DFT results

When Y3CoAlS7 (No. 173) is calculated with r2SCAN, the mean electron effective mass is 7.90 m_e. We ran PBEsol on BeCN2 (I-42d) and found that its mean electron effective mass is 0.93 m_e. When CuIn2AsS2 (I-4m2) is calculated with HSE06 with spin–orbit coupling, the mean electron effective mass is 0.10 m_e. When ordered In0.125Ga0.875Se0.625S0.375 (No. 156) (1.5 GPa) is calculated with GLLB-SC, the mean electron effective mass is 0.19 m_e. We ran r2SCAN on monosodium cyanamide (No. 57) and found that its mean electron effective mass is 0.71 m_e. When K4HgAs2 (No. 166) is calculated with r²SCAN+rVV10, the mean electron effective mass is 0.28 m_e. When rock-salt CsF (Fm-3m) (+1.6% uniaxial strain along [001], other dimensions held) is calculated with rSCAN, the mean electron effective mass is 0.42 m_e. When AmO2(IO3)2 (No. 14) is calculated with r²SCAN+rVV10, the mean electron effective mass is 5.00 m_e. When BaBeSiO4 (Cm) is calculated with r2SCAN, the mean electron effective mass is 0.52 m_e. When TiSn2S3Se3 (No. 146) is calculated with r²SCAN+D3(BJ) (remark: doubtful: the gap is so narrow that the bands may be inverted), the mean electron effective mass is 0.55 m_e. We ran r²SCAN+rVV10 on C18H18O5 (No. 5) and found that its mean electron effective mass is 7.90 m_e. When Cs2RbH3 (No. 139) is calculated with r²SCAN+rVV10, the mean electron effective mass is 0.54 m_e.